Formula & Space group & Theory & Absorption of a small sphere in water (400 to 700 nm) [μm²/μm³] & Absorption of a small sphere in water (700 to 1350 nm) [μm²/μm³] \\
\hline
Hf₂NbCo & P4/mmm & r²SCAN & 15 & 4.2 \\
Sc₃Pd & Pnma & r²SCAN & 21 & 5.2 \\
TiPd6Ag & P4/mmm & r²SCAN & 11 & 3.6 \\
W₂NiIr & Pmmm & r²SCAN & 9.6 & 3.5 \\
LaPdPt₄ & F-43m & r²SCAN & 15 & 4.5 \\
LaAg4Ga8 & I4/mmm & r²SCAN & 11 & 2.6 \\
ScNi₂Rh & P4/mmm & r²SCAN & 10 & 4.8 \\
SrYPd₂Ga₂ & P-3m1 & r²SCAN & 34 & 4.1 \\
Ca₃CuZn₈ & R3m & r²SCAN & 15 & 3.2 \\
Zr₅SbP₂ & I4/mcm & r²SCAN & 17 & 5.0 \\
ScHf₄N₅ & R-3m & r²SCAN & 68 & 0.77 \\
KAuTe & P63/mmc & r²SCAN+rVV10 & 6.1 & 4.8 \\
La₂IrSn & P2₁/m & r²SCAN & 15 & 6.8 \\
Cu₂MgMnS₄ & I-42m & r²SCAN & 7.5 & 27 \\
Zr2Au & C2/m & r²SCAN & 13 & 4.2 \\
Sc₄PdAg₂Ga & R-3m & r²SCAN & 23 & 10 \\
Nb₄Ru₅Al & P4/mmm & r²SCAN & 7.5 & 4.6 \\
Ca₂In₅Ga & I4/mmm & r²SCAN & 9.5 & 1.8 \\
Eu₂Ir₂GeC & Immm & r²SCAN & 21 & 6.7 \\
Pt₂AsO₆ & P4₂/mnm & r²SCAN & 16 & 9.4 \\
Sr₂Pt₄ZnSn₃ & P-4m2 & r²SCAN & 27 & 6.3 \\
Y₆NS₅ & C2/m & r²SCAN & 50 & 5.4 \\
Ti₄NiIr & P4/mmm & r²SCAN & 12 & 4.0 \\
KTaSe₃ & P6₃mc & r²SCAN+rVV10 & 18 & 2.6 \\
LaAlSi & I-4m2 & r²SCAN & 16 & 5.6 \\
Ti₆VRh₅ & Cmmm & r²SCAN & 14 & 3.5 \\
AcScZn₂Al₂ & P-3m1 & r²SCAN & 14 & 6.6 \\
CoPd2Te6 & C2/m & r²SCAN+rVV10 & 15 & 3.8 \\
NiSn2 & P-1 & r²SCAN & 13 & 3.6 \\
Ta₂Nb₃W₂ & C2/m & r²SCAN & 12 & 4.9 \\
BaTaP & P4/nmm & r²SCAN+rVV10 & 15 & 11 \\
LaMgCuSn₂ & I-4m2 & r²SCAN & 14 & 6.1 \\